Calculated properties

hexagonal Cr<sub>3</sub>W<sub>4</sub> (space group #191)
functional: r2SCAN
states at the Fermi level: 1.08 per eV per atom

Sr2UVS6 (space group P-1)
functional: r2SCAN
energy above hull: 43 meV/atom
cohesive energy: 4.97 eV/atom
density: 4.63 g/cm³
formation energy with spin-orbit coupling: -1.831 eV/atom